{"compound": "Sr6RhAu2", "space_group": "P21/c", "method": "r2SCAN", "dNN(Sr–Rh) [angstrom]": 2.88, "dNN(Sr–Au) [angstrom]": 3.16}
{"compound": "film of IrSi on Si(110), with segregated Se", "method": "r²SCAN with HSE06 band edges", "remark": "this method failed its lab check", "Schottky barrier height for electrons [eV]": 0.56, "Schottky barrier height for holes [eV]": 0.56}